{"compound": "AlInN₂Ti₄", "space_group": "P-6m2", "method": "r2SCAN meta-GGA", "energy above hull (E_hull) [meV per atom]": 6, "E_coh [eV per atom]": 5.53, "total DOS at the Fermi energy [per eV per atom]": 0.48, "bare Sommerfeld coefficient [mJ/(mol K²)]": 9.12, "mass per unit volume [g/cm³]": 5.48}
{"compound": "AuCHf₂", "space_group": "Cmcm", "method": "r2SCAN meta-GGA", "energy above hull (E_hull) [meV per atom]": 5, "E_coh [eV per atom]": 6.78, "total DOS at the Fermi energy [per eV per atom]": 0.50, "bare Sommerfeld coefficient [mJ/(mol K²)]": 4.68, "mass per unit volume [g/cm³]": 14.65, "formation enthalpy with spin-orbit coupling [eV per atom]": -0.857}
{"compound": "Au₅Pd₂Zn₅", "space_group": "C2/m", "method": "r2SCAN meta-GGA", "energy above hull (E_hull) [meV per atom]": 43, "E_coh [eV per atom]": 3.01, "total DOS at the Fermi energy [per eV per atom]": 0.29, "bare Sommerfeld coefficient [mJ/(mol K²)]": 8.4, "mass per unit volume [g/cm³]": 13.48, "formation enthalpy with spin-orbit coupling [eV per atom]": -0.291}
{"compound": "GeSeTh₂", "space_group": "R-3m", "method": "r²SCAN+rVV10", "energy above hull (E_hull) [meV per atom]": 0.0, "E_coh [eV per atom]": 6.27, "total DOS at the Fermi energy [per eV per atom]": 0.62, "bare Sommerfeld coefficient [mJ/(mol K²)]": 5.88, "mass per unit volume [g/cm³]": 9.40, "formation enthalpy with spin-orbit coupling [eV per atom]": -1.395}
{"compound": "AlErPt", "space_group": "Pnma", "method": "r2SCAN meta-GGA", "remark": "4f levels left out", "energy above hull (E_hull) [meV per atom]": 0.0, "total DOS at the Fermi energy [per eV per atom]": 0.41, "bare Sommerfeld coefficient [mJ/(mol K²)]": 2.88, "mass per unit volume [g/cm³]": 11.28, "formation enthalpy with spin-orbit coupling [eV per atom]": -1.268}
{"compound": "AlZn₂", "space_group": "P-3m1", "method": "r2SCAN meta-GGA", "energy above hull (E_hull) [meV per atom]": 23, "E_coh [eV per atom]": 2.16, "total DOS at the Fermi energy [per eV per atom]": 0.24, "bare Sommerfeld coefficient [mJ/(mol K²)]": 1.68, "mass per unit volume [g/cm³]": 5.85}
{"compound": "Ca₃Ge₄Ru₄", "space_group": "I-43m", "method": "r2SCAN meta-GGA", "energy above hull (E_hull) [meV per atom]": 24, "E_coh [eV per atom]": 4.83, "total DOS at the Fermi energy [per eV per atom]": 0.35, "bare Sommerfeld coefficient [mJ/(mol K²)]": 9.0, "mass per unit volume [g/cm³]": 6.27}
{"compound": "C₃Ga₃Mn₄Zr₂", "space_group": "C2/c", "method": "r2SCAN meta-GGA", "energy above hull (E_hull) [meV per atom]": 40, "E_coh [eV per atom]": 5.07, "total DOS at the Fermi energy [per eV per atom]": 0.34, "bare Sommerfeld coefficient [mJ/(mol K²)]": 9.6, "mass per unit volume [g/cm³]": 7.08}